Simulation summary

We ran r2SCAN on Ga5Ge (space group Cmmm, no. 65) and found that its unit cell volume (12 atoms) is 218.4 Å³ and its volume per atom is 18.20 Å³.
When Au3InO2 (space group Pmma, no. 51) is calculated with optB88-vdW (remark: doubtful: it relaxed to a cell whose proportions differ from the given one's by over 8%), the unit cell volume (12 atoms) is 234.5 Å³.
We ran r2SCAN+rVV10 on BaKGe6 (space group P-6m2, no. 187) and found that its unit cell volume is 203.8 Å³ and its number of formula units Z is 1.
When nickel diselenide (space group P-3m1, no. 164) is calculated with r2SCAN+rVV10, the unit cell volume (Z = 1) is 54.19 Å³ and the volume per atom is 18.06 Å³.
We ran r2SCAN on Sr6GeRu3SbO18 (space group P1, no. 1) and found that its unit cell volume (29 atoms) is 372.1 Å³ and its volume per atom is 12.83 Å³.
We ran HSE06 on Rh3YLa2C6 (space group C2, no. 5) and found that its unit cell volume is 344.2 Å³ and its number of atoms in the cell is 24.
We ran PBEsol on calcium acetylide-II (space group C2/c, no. 15) and found that its unit cell volume is 186.5 Å³ and its number of formula units Z is 4.
We ran r2SCAN on Zn5Hg3S7Se (space group P3m1, no. 156) and found that its unit cell volume (16 atoms) is 356.1 Å³ and its volume per atom is 22.26 Å³.
We ran PBEsol on InAu4Sc5 (space group P4/mmm, no. 123) and found that its unit cell volume (10 atoms) is 194.7 Å³.
When Y4AsBi2Sb (space group Cmmm, no. 65) is calculated with PBEsol, the unit cell volume is 451.6 Å³ and the number of atoms in the cell is 16.
When Cs2GeI4 (space group I4/mmm, no. 139) is calculated with PBEsol, the unit cell volume (Z = 2) is 633.3 Å³.
When SnGe2SiS8 (space group P2, no. 3) is calculated with r2SCAN, the unit cell volume is 298.4 Å³ and the number of formula units Z is 1.
When InZrSc2 (space group P4/mmm, no. 123) is calculated with r2SCAN, the unit cell volume (4 atoms) is 92.55 Å³ and the volume per atom is 23.14 Å³.
We ran r2SCAN on Al2MgSiN4 (space group Pc, no. 7) and found that its unit cell volume (Z = 2) is 167.8 Å³.
When Cr2W2ZrHf (space group Imm2, no. 44) is calculated with SevenNet-0 (machine-learned potential), the unit cell volume is 203.0 Å³, the number of formula units Z is 2 and the volume per atom is 16.91 Å³.
When Sn2Fe3La (space group P6/mmm, no. 191) is calculated with PBE, the unit cell volume (6 atoms) is 116.9 Å³.
When HgGeSe (space group C2/m, no. 12) is calculated with r2SCAN+rVV10, the unit cell volume (12 atoms) is 322.1 Å³.
We ran r2SCAN+rVV10 on Tl4SnI6 (space group Pbam) and found that its unit cell volume (Z = 2) is 850.7 Å³.
We ran r2SCAN+D4 on AlLa2Si (space group P21/m, no. 11) and found that its unit cell volume (Z = 2) is 219.5 Å³.
We ran PET-OMat-S (machine-learned potential) on Pb2Cd3Se3TeS (space group Cm, no. 8) and found that its unit cell volume (Z = 2) is 684.9 Å³.
We ran PBE on Sn2Cu3Rh3 (space group R-3m, no. 166) and found that its unit cell volume (hexagonal axes) is 367.1 Å³ and its number of atoms in the cell is 24.
When V2LuBaO6 (space group Cmmm, no. 65) is calculated with PBE+U, the unit cell volume is 480.8 Å³ and the number of formula units Z is 4.
When rock-salt scandium monosulfide is calculated with PBEsol, the unit cell volume (8 atoms) is 136.3 Å³ and the volume per atom is 17.04 Å³.
When Be2Y3LaO8 (space group P-1, no. 2) is calculated with r2SCAN, the unit cell volume (Z = 2) is 319.2 Å³ and the volume per atom is 11.40 Å³.